formula  space group  case  method  remark  result  expt.
CuIn4AlSe8  P-42m  -  r2SCAN+rVV10  -  valence-band hole effective mass within the ab plane 1.2 mₑ; hole eff. mass (c direction) 16 mₑ  -
Ag5 Al3  Cm, monoclinic  neutral Al-site vacancy (next to 8 Ag and 4 Al), supercell size: 32 atoms  r²SCAN  -  average outward movement of the atoms coordinating the defect site -0.014 Å; maximum displacement of a host atom from its unrelaxed position 0.076 Å  -
PdGeSeS2  C2/m  F on S's site, site 4i at 0.13 0 0.96, in the growth that favours it most  r2SCAN+rVV10 with HSE06 band edges  -  midgap formation energy 1.36 eV  -
La2 Pd3 Si1  Fmmm, orthorhombic  -  r²SCAN  -  interband ε_2 at 3 eV 11; interband ε_2 at 5 eV 6.6  -
Li1 Na1 Se1  R-3m, rhombohedral  -  SCAN0  -  computed bandgap energy 4.73 eV  -
amorphous As44Se56 (at.%)  -  -  HSE06  a learned potential made the glass  computed band gap excluding tail states 2.180 eV  -
VPd2Pt  I4/mmm  -  r²SCAN  -  V-site μ_spin magnitude (incl. SOC) 1.47 Bohr magnetons  -
ZrP2O7  Pa-3  -  r²SCAN  -  energy above the convex hull 18 meV atom⁻¹; atomisation energy per atom 6.08 eV/atom; ρ_calc 2.90 g/cm^3  density 3.135 g/cm³ (cubic)
Al2CTe  P-4m2  -  PBEsol  -  lowest Γ-point phonon frequency excluding acoustic modes (imaginary reported as negative) 139.5 cm^-1  -
ScMoO2  P-1  -  r²SCAN  -  formation energy from the elements -2.66 eV/atom  -
Ca2 Ga1 Pt4 Zn3  P-4m2, tetragonal  neutral Ca-site vacancy, 30-site supercell, all Δμ = 0 relative to the elemental phases  r²SCAN  -  E_form 3.68 eV  -
F6 Ga1 Ta1  Fm-3m, cubic  -  r²SCAN  -  average volume per atom 23.2 Å³ per atom  -
Ag3 Cu1 Zn12  P4/mmm, tetragonal  Hg at the Ag position (site 2 of 2), doped with 16.7% mercury  r²SCAN  doubtful: the k-mesh, or the interpolation on it, may be too coarse  average DOS within approximately ±0.4 eV of the Fermi level 0.283 states/eV per atom  -
amorphous (HfO2)0.701(La2O3)0.299  -  -  r2SCAN+rVV10  a learned potential made the glass; this method failed its lab check; its conductivities tend to be low  κ_AF(300 K) 0.752 W/m·K; thermal diffusivity at 300 K 0.328 mm²/s  -
Fe1 La3 O6 S3 W1  P63/m, hexagonal  -  r²SCAN  -  tungsten 5d occupation number per atom 3.0; centre of gravity of the occupied W 5d states with respect to the top of the valence band -5.48 eV; oxygen 2p occupation number per atom 4.8; centre of gravity of the occupied O 2p states with respect to the top of the valence band -3.39 eV; sulfur 3p occupation number per atom 4.7; centre of gravity of the occupied S 3p states with respect to the top of the valence band -2.29 eV  -
6H-perovskite Ba3MgSb2O9  -  O-site vacancy, Wyckoff site 6h, x = 0.52, y = 0.04, z = 0.25  HSE06  further charges may be stable  (2+/0) level relative to the valence band maximum 2.69 eV; (2+/0) level's depth below the conduction band minimum 2.13 eV; (0/2−) level relative to the valence band maximum 4.05 eV; (0/2−) level's depth below the conduction band minimum 0.77 eV  -
ZnFeSnO4  P4122  -  r2SCAN+U  -  bulk modulus K 161 GPa  -
In5 Pt2 Ti4  P2/m, monoclinic  -  r²SCAN  -  ħω_p 2.22 eV; rms band velocity at the Fermi level 3.30 ×10⁵ m/s; ρλ 36.0 ×10⁻¹⁶ Ω m²; minimum unscreened plasma frequency 1.59 eV; Drude plasma energy (maximum over directions) 3.05 eV; ρ_0λ along the best axis 22.2 ×10⁻¹⁶ Ω m²  -
Ca1 Mg1 Pd2  P4/mmm, tetragonal  -  r²SCAN  -  real part of the dielectric function at 633 nm -10; ε_2 at 633 nm 9.1  -
Cu1 Pt1 Y2  Pmc21, orthorhombic  -  r²SCAN  -  real part of the dielectric function at 633 nm -5.0; ε_2 at 633 nm 12  -
FeAuSb4  P21/c  -  r²SCAN  -  Fe 3d partial density of states at the Fermi level per eV per Fe atom 0.83; Au 5d partial density of states at the Fermi level per eV per Au atom 0.070; Sb 5s partial density of states at the Fermi level per eV per Sb atom 0.025; Sb 5p partial density of states at the Fermi level per eV per Sb atom 0.31  -
Bi2 Ge2 Se5  -  two-dimensional (2D) nanosheet  revTPSS  -  electron effective mass 0.12 mₑ  -
Cu2 Mn1 Rh1  P4/mmm, tetragonal  -  r²SCAN  -  ρλ figure of merit along the worst transport axis 18.1 ×10⁻¹⁶ Ω m²  -
ordered Sr0.5Ba0.5O  I41/amd, tetragonal  -  r²SCAN  -  formation energy from the elements -2.88 eV/atom  -
Cu1 In1 Pd1  C2/m, monoclinic  -  MACE-MPA-0 (machine-learned potential)  -  modulus of rigidity (Hill average) 32.04 GPa; polycrystalline Young's modulus (Hill) 87.35 GPa; Poisson's ratio (Voigt–Reuss–Hill average) 0.363; polycrystalline longitudinal elastic wave velocity v_l 3.911 km s⁻¹; transverse sound velocity v_t of the polycrystalline aggregate 1.813 km s⁻¹; θ_D from elastic constants 240.4 K  -
Se2 Te1  C2, monoclinic  temperature: 600 K  r2SCAN+rVV10  -  50% thermal conductivity accumulation frequency at 100 nm grain size 37 cm^-1; 90% thermal conductivity accumulation frequency at 100 nm grain size 87 cm^-1  -
Co4 Zn1  I4/m, tetragonal  -  r²SCAN  -  average volume per atom 11.2 Å³ per atom  -
Ca2 O6 Ru1 Sb1  P21/c, monoclinic  -  r²SCAN  -  minimum antimony–oxygen bond distance d_min 1.98 Å; minimum ruthenium–oxygen bond distance d_min 2.04 Å; minimum calcium–oxygen bond distance d_min 2.31 Å  -
Ba1 Ca2 P2  P-3m1, trigonal  -  r2SCAN+rVV10  -  energy above the convex hull 0.0 meV atom⁻¹; atomisation energy per atom 4.11 eV/atom; ρ_calc 3.04 g/cm^3  -
Li14 Mn2 O9  P-3, trigonal  biaxial ε_∥ = +1%, (0001) plane  HSE06  -  computed bandgap energy 3.88 eV  -
Lu1 Pd1 Zn1  P-62m, hexagonal  -  r²SCAN  -  DOS at the Fermi level 0.66 per eV per atom  -
Au1 Cl6 H1 Rb2  I4/mmm, tetragonal  -  r2SCAN+rVV10  -  principal component of the electric field gradient at the rubidium site 0.31 ×10²¹ V/m²; EFG asymmetry parameter η at the Rb site 0.00; Rb quadrupolar coupling magnitude 0.995 MHz; highest NQR transition frequency for Rb 0.498 MHz; principal component of the electric field gradient at the hydrogen site 0.46 ×10²¹ V/m²; EFG asymmetry parameter η at the H site 0.00  -